We ran r2SCAN+rVV10 on Ag2SiTe3 (Cmc21) and found that its phonon entropy S_ph(50 K) is 61.8 J/(mol K), its phonon entropy S_ph(100 K) is 126.6 J/(mol K), its phonon entropy S_ph(200 K) is 213.0 J/(mol K), its phonon entropy S_ph(298 K) is 268.2 J/(mol K), its phonon entropy S_ph(600 K) is 370.2 J/(mol K) and its phonon entropy S_ph(1000 K) is 445.8 J/(mol K). We ran DFT (r2SCAN) on RbCO2N4 (C2/c) and found that its phonon entropy S_ph(50 K) is 28.0 J/(mol K), its phonon entropy S_ph(100 K) is 64.8 J/(mol K), its phonon entropy S_ph(200 K) is 119.2 J/(mol K), its phonon entropy S_ph(298 K) is 160.8 J/(mol K), its phonon entropy S_ph(600 K) is 256.0 J/(mol K) and its phonon entropy S_ph(1000 K) is 344.0 J/(mol K). When cesium beryllium fluoride (CsBeF3) (Pnma) is calculated with DFT (r2SCAN), the phonon entropy S_ph(50 K) is 27.5 J/(mol K), the phonon entropy S_ph(100 K) is 60.5 J/(mol K), the phonon entropy S_ph(200 K) is 110.0 J/(mol K), the phonon entropy S_ph(298 K) is 146.0 J/(mol K), the phonon entropy S_ph(600 K) is 221.0 J/(mol K) and the phonon entropy S_ph(1000 K) is 281.5 J/(mol K). When zinc scandium indium sulfide (ZnScInS4) (Imma) is calculated with DFT (r2SCAN), the phonon entropy S_ph(50 K) is 19.6 J/(mol K), the phonon entropy S_ph(100 K) is 63.0 J/(mol K), the phonon entropy S_ph(200 K) is 146.3 J/(mol K), the phonon entropy S_ph(298 K) is 206.5 J/(mol K), the phonon entropy S_ph(600 K) is 322.7 J/(mol K) and the phonon entropy S_ph(1000 K) is 410.9 J/(mol K). We ran DFT (r2SCAN) on Ga2(SeO3)3 (P63/m) and found that its phonon entropy S_ph(50 K) is 21 J/(mol K), its phonon entropy S_ph(100 K) is 71 J/(mol K), its phonon entropy S_ph(200 K) is 178 J/(mol K), its phonon entropy S_ph(298 K) is 270 J/(mol K), its phonon entropy S_ph(600 K) is 475 J/(mol K) and its phonon entropy S_ph(1000 K) is 643 J/(mol K). When MgAg2Zn (Fm-3m) is calculated with DFT (r2SCAN), the phonon entropy S_ph(50 K) is 26.4 J/(mol K), the phonon entropy S_ph(100 K) is 67.6 J/(mol K), the phonon entropy S_ph(200 K) is 125.2 J/(mol K), the phonon entropy S_ph(298 K) is 162.8 J/(mol K), the phonon entropy S_ph(600 K) is 230.8 J/(mol K) and the phonon entropy S_ph(1000 K) is 281.6 J/(mol K). When HfZrON2 (I4mm) is calculated with DFT (r2SCAN), the phonon entropy S_ph(50 K) is 7.5 J/(mol K), the phonon entropy S_ph(100 K) is 26.5 J/(mol K), the phonon entropy S_ph(200 K) is 66.5 J/(mol K), the phonon entropy S_ph(298 K) is 100.0 J/(mol K), the phonon entropy S_ph(600 K) is 173.5 J/(mol K) and the phonon entropy S_ph(1000 K) is 234.0 J/(mol K). When ZnP2O6 (Cc) is calculated with DFT (r2SCAN), the phonon entropy S_ph(50 K) is 18.0 J/(mol K), the phonon entropy S_ph(100 K) is 49.5 J/(mol K), the phonon entropy S_ph(200 K) is 109.8 J/(mol K), the phonon entropy S_ph(298 K) is 160.2 J/(mol K), the phonon entropy S_ph(600 K) is 278.1 J/(mol K) and the phonon entropy S_ph(1000 K) is 380.7 J/(mol K).